DFT results

Compound; Symmetry; Theory; Result
FrFeP (francium iron phosphide); C2/m; r2SCAN+rVV10; "energy above hull (E_hull) 5 meV atom⁻¹; D(E_F) 0.57 per eV per atom; unenhanced Sommerfeld coefficient γ 3.99 mJ/(mol K²); density 5.36 g/cm^3; DFT+SOC formation energy -0.391 eV per atom"
FeRu4Zn2Ge (iron ruthenium zinc germanide); P4/mmm; DFT (r2SCAN); "energy above hull (E_hull) 101 meV atom⁻¹; cohesive energy 4.66 eV per atom; D(E_F) 0.90 per eV per atom; unenhanced Sommerfeld coefficient γ 16.96 mJ/(mol K²); density 10.46 g/cm^3"
AuSn5Sb4 (gold tin antimonide); I4/mmm; r2SCAN+rVV10; "energy above hull (E_hull) 49 meV atom⁻¹; cohesive energy 3.23 eV per atom; D(E_F) 0.46 per eV per atom; unenhanced Sommerfeld coefficient γ 10.8 mJ/(mol K²); density 7.78 g/cm^3; DFT+SOC formation energy 0.008 eV per atom"
Zr-Cu-In compound Zr2CuIn; I4/mmm; DFT (r2SCAN); "energy above hull (E_hull) 68 meV atom⁻¹; cohesive energy 4.70 eV per atom; D(E_F) 0.82 per eV per atom; unenhanced Sommerfeld coefficient γ 7.76 mJ/(mol K²); density 7.71 g/cm^3"
Sr-Au-In-Sn compound Sr2Au3In4Sn; P-4m2; DFT (r2SCAN); "energy above hull (E_hull) 36 meV atom⁻¹; cohesive energy 3.24 eV per atom; D(E_F) 0.39 per eV per atom; unenhanced Sommerfeld coefficient γ 9.3 mJ/(mol K²); density 8.68 g/cm^3; DFT+SOC formation energy -0.579 eV per atom"
Ba2Pt6SnAs (barium platinum tin arsenide); C2/m; DFT (r2SCAN); "energy above hull (E_hull) 56 meV atom⁻¹; cohesive energy 5.16 eV per atom; D(E_F) 0.32 per eV per atom; unenhanced Sommerfeld coefficient γ 7.5 mJ/(mol K²); density 11.83 g/cm^3; DFT+SOC formation energy -0.682 eV per atom"
ScFeCoP2 (scandium iron cobalt phosphide); I-4m2; DFT (r2SCAN); "energy above hull (E_hull) 37 meV atom⁻¹; cohesive energy 4.94 eV per atom; D(E_F) 0.45 per eV per atom; unenhanced Sommerfeld coefficient γ 5.25 mJ/(mol K²); density 5.89 g/cm^3"
Sr2Ni3RhSb4 (strontium nickel rhodium antimonide); P-4m2; DFT (r2SCAN); "energy above hull (E_hull) 15 meV atom⁻¹; cohesive energy 3.93 eV per atom; D(E_F) 0.63 per eV per atom; unenhanced Sommerfeld coefficient γ 14.8 mJ/(mol K²); density 7.44 g/cm^3; DFT+SOC formation energy -0.612 eV per atom"
BaAuIn2Ga; Imm2; DFT (r2SCAN); "energy above hull (E_hull) 54 meV atom⁻¹; cohesive energy 3.19 eV per atom; D(E_F) 0.40 per eV per atom; unenhanced Sommerfeld coefficient γ 4.75 mJ/(mol K²); density 7.99 g/cm^3; DFT+SOC formation energy -0.578 eV per atom"
Ti-Rh compound Ti4Rh3; R-3; DFT (r2SCAN); "energy above hull (E_hull) 37 meV atom⁻¹; cohesive energy 5.72 eV per atom; D(E_F) 0.90 per eV per atom; unenhanced Sommerfeld coefficient γ 14.77 mJ/(mol K²); density 8.01 g/cm^3"
SrNiRhAs2 (strontium nickel rhodium arsenide); I-4m2; DFT (r2SCAN); "energy above hull (E_hull) 44 meV atom⁻¹; cohesive energy 4.29 eV per atom; D(E_F) 0.74 per eV per atom; unenhanced Sommerfeld coefficient γ 8.75 mJ/(mol K²); density 6.84 g/cm^3"
Ca4Ag3Al; Pmm2; DFT (r2SCAN); "energy above hull (E_hull) 32 meV atom⁻¹; cohesive energy 2.84 eV per atom; D(E_F) 0.65 per eV per atom; unenhanced Sommerfeld coefficient γ 12.32 mJ/(mol K²); density 3.92 g/cm^3"
Ba-Mg-Pd-Zn compound BaMgPd2Zn2; P-3m1; DFT (r2SCAN); "energy above hull (E_hull) 20 meV atom⁻¹; cohesive energy 3.02 eV per atom; D(E_F) 0.44 per eV per atom; unenhanced Sommerfeld coefficient γ 6.30 mJ/(mol K²); density 6.51 g/cm^3"
Mg-Zn-Ga compound Mg3Zn8Ga; R3m; DFT (r2SCAN); "energy above hull (E_hull) 50 meV atom⁻¹; cohesive energy 1.72 eV per atom; D(E_F) 0.28 per eV per atom; unenhanced Sommerfeld coefficient γ 7.8 mJ/(mol K²); density 5.74 g/cm^3"
Sc2Mg2Zn; I4/mmm; DFT (r2SCAN); "energy above hull (E_hull) 9 meV atom⁻¹; cohesive energy 2.77 eV per atom; D(E_F) 0.70 per eV per atom; unenhanced Sommerfeld coefficient γ 8.20 mJ/(mol K²); density 3.18 g/cm^3"
Ba3Al2GeSi; Imm2; DFT (r2SCAN); "energy above hull (E_hull) 0.0 meV atom⁻¹; cohesive energy 3.64 eV per atom; D(E_F) 0.38 per eV per atom; unenhanced Sommerfeld coefficient γ 6.30 mJ/(mol K²); density 4.22 g/cm^3"